r2SCAN+rVV10 with HSE06 band edges run on Fe(110) on a K₃AuO(110) substrate (remark: this method failed a lab check: a barrier's change between two metals on one substrate) finished: φBn = 0.79 eV, φBp = 0.62 eV
PBEsol run on CdGaPSe (R3m) finished: average electron effective mass = 0.06 m_0